DFT results

crystal; space group; method; result
monoclinic K2VO2(PO4); P2_1/c, no. 14; r²SCAN; static dielectric constant 7
monoclinic RaSi(PO4)2; C2/m, no. 12; HSE; "calculated smallest direct gap 7.08 eV; calculated Eg (with SOC) 7.03 eV; calculated lowest direct bandgap including spin-orbit interaction 7.09 eV"
hexagonal Ba2CrSbO6; P6_3/mmc, no. 194; r²SCAN; mean atomic volume 14 Å³/atom
triclinic C15H17FeI2N2O3; P-1, no. 2; r2SCAN+rVV10; magnetization M 0.0 μB per atom